First-principles data

## Nb (Fddd, No. 70)
PBEsol results
cell volume V: 142.2 Å³
number of atoms in the cell: 8
volume per atom: 17.77 Å³

## cesium cobalt tungsten nitride Cs₄Co₂W₂N₇ (P1̄, No. 2)
r2SCAN results
unit cell volume (15 atoms): 331.4 Å³